Al3C2GaO2 (#6) by PBE+D3(BJ) → unit cell volume 93.38 Å³, number of formula units Z 1, volume per atom 11.67 Å³
KNO (P21/c) by r2SCANh → unit cell volume (Z = 4) 186.6 Å³, volume per atom 15.55 Å³
RuRh3Al8 (Immm) by r²SCAN → unit cell volume (Z = 2) 333.4 Å³
Al2Ba2Zn3 (#12) by r²SCAN → unit cell volume (14 atoms) 350.4 Å³